Computed values

formula	symmetry	theory	cell volume V (8 atoms) [Å³]
Cd2SnPbPAs3	P1	DFT-PBEsol	223.4